With r²SCAN, we obtain for intermetallic Ni<sub>3</sub>PdZn<sub>4</sub> (space group No. 166) an interband contribution to ε<sub>2</sub> at 3 eV of 8.3 and an interband contribution to ε<sub>2</sub> at 5 eV of 6.8. With r²SCAN, we obtain for the dysprosium rhenium carbide Dy<sub>2</sub>ReC<sub>2</sub> (space group No. 62) an interband contribution to ε<sub>2</sub> at 3 eV of 11 and an interband contribution to ε<sub>2</sub> at 5 eV of 6.8. With r²SCAN, we obtain for the copper telluride Cu<sub>3</sub>Te<sub>4</sub> (space group No. 12) an interband contribution to ε<sub>2</sub> at 3 eV of 5.7 and an interband contribution to ε<sub>2</sub> at 5 eV of 5.8. With r²SCAN, we obtain for intermetallic MgTiIrGa (space group No. 216) an interband contribution to ε<sub>2</sub> at 3 eV of 14 and an interband contribution to ε<sub>2</sub> at 5 eV of 14. With r²SCAN, we obtain for Y3Pt2Sn4 (space group C2/m) an interband contribution to ε<sub>2</sub> at 0.5 eV of 76, an interband contribution to ε<sub>2</sub> at 0.75 eV of 54, an interband contribution to ε<sub>2</sub> at 1 eV of 28, an interband contribution to ε<sub>2</sub> at 1.25 eV of 20, an interband contribution to ε<sub>2</sub> at 1.5 eV of 20 and an interband contribution to ε<sub>2</sub> at 2 eV of 15. Calculations on Ca2Ni3Ge (space group P63/mmc) with r²SCAN yield an interband contribution to ε<sub>2</sub> at 0.5 eV of 57, an interband contribution to ε<sub>2</sub> at 0.75 eV of 49, an interband contribution to ε<sub>2</sub> at 1 eV of 37, an interband contribution to ε<sub>2</sub> at 1.25 eV of 24, an interband contribution to ε<sub>2</sub> at 1.5 eV of 22 and an interband contribution to ε<sub>2</sub> at 2 eV of 13. With r²SCAN, we obtain for intermetallic YAg<sub>6</sub>In<sub>6</sub> (space group No. 71) an interband contribution to ε<sub>2</sub> at 3 eV of 12 and an interband contribution to ε<sub>2</sub> at 5 eV of 3.6. Calculations on intermetallic Fe<sub>2</sub>Ni<sub>5</sub>Al (space group No. 139) with r²SCAN yield an interband contribution to ε<sub>2</sub> at 0.5 eV of 58, an interband contribution to ε<sub>2</sub> at 0.75 eV of 43, an interband contribution to ε<sub>2</sub> at 1 eV of 41, an interband contribution to ε<sub>2</sub> at 1.25 eV of 33, an interband contribution to ε<sub>2</sub> at 1.5 eV of 29 and an interband contribution to ε<sub>2</sub> at 2 eV of 24. With r²SCAN, we obtain for intermetallic V<sub>6</sub>CrFe<sub>2</sub> (space group No. 164) an interband contribution to ε<sub>2</sub> at 3 eV of 24 and an interband contribution to ε<sub>2</sub> at 5 eV of 9.2. Calculations on GdMnGe (space group Pnma) with r²SCAN yield an interband contribution to ε<sub>2</sub> at 0.5 eV of 35, an interband contribution to ε<sub>2</sub> at 0.75 eV of 34, an interband contribution to ε<sub>2</sub> at 1 eV of 24, an interband contribution to ε<sub>2</sub> at 1.25 eV of 23, an interband contribution to ε<sub>2</sub> at 1.5 eV of 18 and an interband contribution to ε<sub>2</sub> at 2 eV of 19. With r²SCAN, we obtain for ThAu2Al2 (space group P4/nmm) an interband contribution to ε<sub>2</sub> at 3 eV of 9.3 and an interband contribution to ε<sub>2</sub> at 5 eV of 11. Calculations on intermetallic Hf<sub>6</sub>ZnAl<sub>2</sub> (space group No. 189) with r²SCAN yield an interband contribution to ε<sub>2</sub> at 3 eV of 11 and an interband contribution to ε<sub>2</sub> at 5 eV of 8.1. With r²SCAN, we obtain for C<sub>2</sub>La<sub>2</sub>Se (space group No. 15) an interband contribution to ε<sub>2</sub> at 0.5 eV of 61, an interband contribution to ε<sub>2</sub> at 0.75 eV of 14, an interband contribution to ε<sub>2</sub> at 1 eV of 11, an interband contribution to ε<sub>2</sub> at 1.25 eV of 11, an interband contribution to ε<sub>2</sub> at 1.5 eV of 12 and an interband contribution to ε<sub>2</sub> at 2 eV of 7.7. Calculations on intermetallic Y<sub>3</sub>Au<sub>2</sub>In<sub>4</sub> (space group No. 12) with r²SCAN yield an interband contribution to ε<sub>2</sub> at 3 eV of 14 and an interband contribution to ε<sub>2</sub> at 5 eV of 7.6. Calculations on intermetallic IrPd<sub>2</sub>Ga<sub>2</sub> (space group No. 65) with r²SCAN yield an interband contribution to ε<sub>2</sub> at 3 eV of 12 and an interband contribution to ε<sub>2</sub> at 5 eV of 8.1. With r²SCAN, we obtain for the nickel antimonide Ni<sub>5</sub>Sb<sub>2</sub> (space group No. 12) an interband contribution to ε<sub>2</sub> at 0.5 eV of 58, an interband contribution to ε<sub>2</sub> at 0.75 eV of 36, an interband contribution to ε<sub>2</sub> at 1 eV of 26, an interband contribution to ε<sub>2</sub> at 1.25 eV of 21, an interband contribution to ε<sub>2</sub> at 1.5 eV of 18 and an interband contribution to ε<sub>2</sub> at 2 eV of 12. Calculations on P<sub>3</sub>STe<sub>3</sub>Y<sub>8</sub> (space group No. 166) with r2SCAN+rVV10 yield an interband contribution to ε<sub>2</sub> at 3 eV of 6.7 and an interband contribution to ε<sub>2</sub> at 5 eV of 8.0. Calculations on intermetallic Y<sub>2</sub>Au<sub>2</sub>Sn (space group No. 136) with r²SCAN yield an interband contribution to ε<sub>2</sub> at 0.5 eV of 56, an interband contribution to ε<sub>2</sub> at 0.75 eV of 51, an interband contribution to ε<sub>2</sub> at 1 eV of 40, an interband contribution to ε<sub>2</sub> at 1.25 eV of 33, an interband contribution to ε<sub>2</sub> at 1.5 eV of 26 and an interband contribution to ε<sub>2</sub> at 2 eV of 24. Calculations on intermetallic LaY<sub>3</sub>Pd<sub>4</sub> (space group No. 6) with r²SCAN yield an interband contribution to ε<sub>2</sub> at 0.5 eV of 62, an interband contribution to ε<sub>2</sub> at 0.75 eV of 46, an interband contribution to ε<sub>2</sub> at 1 eV of 34, an interband contribution to ε<sub>2</sub> at 1.25 eV of 24, an interband contribution to ε<sub>2</sub> at 1.5 eV of 18 and an interband contribution to ε<sub>2</sub> at 2 eV of 16. With r²SCAN, we obtain for intermetallic Pd<sub>2</sub>AgBi<sub>2</sub> (space group No. 71) an interband contribution to ε<sub>2</sub> at 0.5 eV of 62, an interband contribution to ε<sub>2</sub> at 0.75 eV of 39, an interband contribution to ε<sub>2</sub> at 1 eV of 35, an interband contribution to ε<sub>2</sub> at 1.25 eV of 34, an interband contribution to ε<sub>2</sub> at 1.5 eV of 31 and an interband contribution to ε<sub>2</sub> at 2 eV of 19. With r²SCAN, we obtain for intermetallic CuZnGa (space group No. 216) an interband contribution to ε<sub>2</sub> at 0.5 eV of 43, an interband contribution to ε<sub>2</sub> at 0.75 eV of 33, an interband contribution to ε<sub>2</sub> at 1 eV of 31, an interband contribution to ε<sub>2</sub> at 1.25 eV of 12, an interband contribution to ε<sub>2</sub> at 1.5 eV of 7.3 and an interband contribution to ε<sub>2</sub> at 2 eV of 7.6. With r²SCAN, we obtain for NbRhIn (space group Immm) an interband contribution to ε<sub>2</sub> at 0.5 eV of 37, an interband contribution to ε<sub>2</sub> at 0.75 eV of 34, an interband contribution to ε<sub>2</sub> at 1 eV of 35, an interband contribution to ε<sub>2</sub> at 1.25 eV of 48, an interband contribution to ε<sub>2</sub> at 1.5 eV of 42 and an interband contribution to ε<sub>2</sub> at 2 eV of 25. With r²SCAN, we obtain for Ca4RhIr (space group C2/c) an interband contribution to ε<sub>2</sub> at 3 eV of 8.9 and an interband contribution to ε<sub>2</sub> at 5 eV of 4.6. Calculations on Au5Al (space group Cmmm) with r²SCAN yield an interband contribution to ε<sub>2</sub> at 3 eV of 8.4 and an interband contribution to ε<sub>2</sub> at 5 eV of 5.3.